{"compound": "full-Heusler MnCo2Al", "method": "optB88-vdW+SOC", "calculated band gap [eV]": 0.00}
{"compound": "cubic pyrochlore Y2Ge2O7", "method": "r²SCAN", "highest polar longitudinal frequency [cm-1]": 711}
{"compound": "tetragonal BaMg2Bi2", "space_group": "I4/mmm, #139", "system": "(101) facet, 8.8-Å-thick slab", "method": "HISS", "surface ionization energy [eV]": 4.73}
{"compound": "SrN3Br", "space_group": "P21/m", "system": "on the lattice of SrN3Cl", "method": "DD-r2SCANH", "calculated band gap [eV]": 6.37}
{"compound": "kiddcreekite (Cu6SnWS8)", "system": "H_i defect, at the allowed chemical potentials that minimize its formation energy", "method": "r2SCAN with HSE06 band edges", "formation energy with Fermi level at valence band top (charge +1) [eV]": 0.75, "formation energy with Fermi level at valence band top (charge 0) [eV]": 2.22, "formation energy with Fermi level at valence band top (charge -1) [eV]": 3.20}
{"compound": "a-Ca70Zr20Mg10 (at.%)", "method": "r²SCAN", "remark": "a learned potential made the glass; the alloy has partly unmixed; this method failed its lab check", "total thermal conductivity (100 K) [W/(m K)]": 2.46, "total thermal conductivity (150 K) [W/(m K)]": 3.57, "total thermal conductivity (200 K) [W/(m K)]": 4.66, "total thermal conductivity (250 K) [W/(m K)]": 5.75, "total thermal conductivity (400 K) [W/(m K)]": 9.03, "total thermal conductivity (500 K) [W/(m K)]": 11.2}
{"compound": "Cs2RbMnF6", "space_group": "I4/m", "method": "r2SCAN+U", "site moments (Mn) [μB]": 3.30}
{"compound": "monoclinic Tl2Fe(CO3)2", "space_group": "C2/m, #12", "method": "HSE06", "sizes of the largest moments within atomic spheres (Fe) [μB]": 3.49}